Simulation summary

Zn$_2$Cd$_2$Se$_3$Te in C2, monoclinic by r2SCAN -> hole eff. mass (directional harmonic avg.) 0.253 m_0, VRH shear modulus G 20.70 GPa, VRH Young's modulus 55.09 GPa, Poisson's ratio ν$_H$ in the Hill approximation 0.331, polycrystalline P-wave velocity 3.845 km/s